DFT results

With r2SCAN with HSE06 band edges, we obtain for interstitial hydrogen in olivine-type Mg2Se4Si (at the chemical potential limit most favorable to the defect) a formation energy ΔEf with the Fermi level at the center of the bandgap of 1.80 eV. With r2SCAN+SOC, we obtain for holes in Sc3SnB in Pm-3m (remark: The undoped crystal's own electrons and holes change the coefficient by 10 μV/K or more up to 10²¹ per cm³ at 300 K, up to 10²¹ at 600 K and up to 10²¹ at 900 K, and the second set's often at heavier doping and lower temperature too. Those values hang on the overlap, and on giving electrons and holes the same relaxation time. r2SCAN can close a real gap. HSE06 gives these bands no gap) a S at carrier concentration 1e+18 cm⁻³ and T = 900 K of 35 uV/K, a S at carrier concentration 1e+19 cm⁻³ and T = 900 K of 35 uV/K, a S at carrier concentration 1e+20 cm⁻³ and T = 900 K of 38 uV/K and a S at carrier concentration 1e+21 cm⁻³ and T = 900 K of 55 uV/K. Calculations on Co2La2Ni in C2/m with DFT-r2SCAN yield a maximum ρλ over the transport axes of 41.6 ×10⁻¹⁶ Ω m². Calculations on the Mössbauer signal from 119Sn nuclei in PtRh2Sc4Sn in R-3m with DFT-r2SCAN yield a chemical isomer shift of tin relative to SnO2 or CaSnO3 of 1.86 mm/s, a quadrupolar splitting for Sn of 0.09 mm/s, an electric field gradient Vzz at Sn of -1.14 ×10²¹ V/m² and an asymmetry parameter of the electric field gradient at Sn of 0.00. Calculations on a film of SrGa4O7 (100) (C2/c) on RuAs2 (010) (Pnnm) with r2SCAN+rVV10 with HSE06 band edges yield a valence band discontinuity ΔEv (positive if higher in SrGa4O7) of -2.41 eV and a conduction band discontinuity ΔEc (positive if higher in SrGa4O7) of 0.97 eV. With DFT-r2SCAN, we obtain for CCrGaTa in P63mc an elastic stiffness C11 of 315 GPa, an elastic stiffness C12 of 96.0 GPa, an elastic stiffness C13 of 110 GPa, an elastic stiffness C33 of 270 GPa and an elastic stiffness C44 of 117 GPa. With HSE06+D3(BJ), we obtain for Br4C6S4 in P21/c a formation energy per atom of 0.21 eV atom⁻¹. With DFT-r2SCAN, we obtain for InLiO8Se2 in C2/m a hole eff. mass (b direction) of 1.4 m0, a mh at 9° to the (001) plane normal of 5.2 m0 and a hole mass 9° off the a-axis of 8.1 m0. Calculations on ordered Sc3Ta0.5Nb0.5O in Fm-3m with WC (remark: doubtful: it includes the strain energy of another functional's geometry) yield an enthalpy of mixing ΔH_mix from the Pm-3m end members Sc3NbO and Sc3TaO of -0.423 meV/atom. Calculations on F5GaZn in Immm (uniaxially strained by +1.5% along [100]) with DFT-HSE06 yield a calculated minimum direct band gap of 6.704 eV and a tension-positive uniaxial stress of 2.814 GPa. Calculations on Cs2NbCl4F2 in C2/m with r2SCAN+rVV10 yield a convex hull distance ΔE_hull of 0.0 meV/atom, a cohesive energy per atom of 4.20 eV atom⁻¹ and a mass density of 3.50 g/cm^3. Calculations on Al8MgSr3 in R3m with DFT-r2SCAN yield an electric field gradient Vzz at Mg of -0.21 ×10²¹ V/m², an asymmetry parameter of the electric field gradient at Mg of 0.00, an unsigned quadrupole coupling constant (QCC) of Mg of 0.992 MHz and a frequency of the uppermost Mg NQR line of 0.298 MHz.